crystal	symmetry	theory	result
Sr3AuGa3Ge2	#189	DFT (r2SCAN)	imaginary part of the interband dielectric function at 3 eV 15; imaginary part of the interband dielectric function at 5 eV 5.3
C24H28F10N2O6	#2	r2SCAN+rVV10	hull distance 365 meV per atom; cohesive energy of the solid 4.58 eV per atom; ρ 1.64 g/cc